Calculated properties

Q: What does r2SCAN+U give for ScCrF5 (P21/m)?
A: The crystallographic density D_x is 3.06 g/cm³ and the ΔE vs. competing phases is 25 meV atom⁻¹.

Q: What does r2SCAN+rVV10 give for trigonal YTiSbO6 (No. 149)?
A: The crystallographic density D_x is 5.27 g/cm³, the ΔE vs. competing phases is 26 meV atom⁻¹ and the energy of cohesion is 6.11 eV per atom.

Task: estimate the r2SCAN+rVV10 result for ThAgSn2 (I4/mmm).
Answer: crystallographic density D_x 9.56 g/cm³, ΔE vs. competing phases 2 meV atom⁻¹, energy of cohesion 4.58 eV per atom and DOS at the Fermi level 0.48 per eV per atom

Task: estimate the r2SCAN result for rhombohedral Ni4In2RhRuO12 (No. 146).
Answer: crystallographic density D_x 6.82 g/cm³, ΔE vs. competing phases 77 meV atom⁻¹, energy of cohesion 4.69 eV per atom and DOS at the Fermi level 0.19 per eV per atom

Q: What does r2SCAN give for monoclinic MnI2·2H2O (No. 12)?
A: The crystallographic density D_x is 3.51 g/cm³, the ΔE vs. competing phases is -7 meV atom⁻¹ and the energy of cohesion is 3.28 eV per atom.

Q: What does r2SCAN+rVV10 give for orthorhombic SnGe2TeSe2 (No. 36)?
A: The crystallographic density D_x is 5.52 g/cm³.

Q: What does r2SCAN give for cubic ordered In1.5Al0.5O3 (No. 206)?
A: The crystallographic density D_x is 6.51 g/cm³, the ΔE vs. competing phases is 69 meV atom⁻¹ and the energy of cohesion is 4.93 eV per atom.

Q: What does r2SCAN+rVV10 give for rhombohedral InSb3S6 (No. 160)?
A: The crystallographic density D_x is 4.68 g/cm³, the ΔE vs. competing phases is 66 meV atom⁻¹ and the energy of cohesion is 3.32 eV per atom.

Task: estimate the r2SCAN result for CoPd3Be4 (Im-3m) (no spin).
Answer: crystallographic density D_x 8.22 g/cm³, energy of cohesion 4.50 eV per atom and DOS at the Fermi level 0.137 per eV per atom

Q: What does r2SCAN+rVV10 give for (Al2O3)0.439(ZrO2)0.561 glass (remark: a learned potential made the glass)?
A: The dens. is 4.255 g/cm³, the E is 144.168 GPa, the average cation CN is 5.347, the bond length averaged over all bonds is 1.962 Å and the ΔE_form is -3.407 eV per atom.

Q: What does r2SCAN give for tetragonal intermetallic SrAg5Bi3 (No. 129)?
A: The crystallographic density D_x is 9.28 g/cm³, the ΔE vs. competing phases is 98 meV atom⁻¹, the energy of cohesion is 2.70 eV per atom and the DOS at the Fermi level is 0.20 per eV per atom.

Q: What does PBEsol give for cubic bismuth molybdenum oxide (Bi12MoO20) (No. 197)?
A: The crystallographic density D_x is 8.95 g/cm³, the ΔE vs. competing phases is 54 meV atom⁻¹ and the DOS at the Fermi level is 0.27 per eV per atom.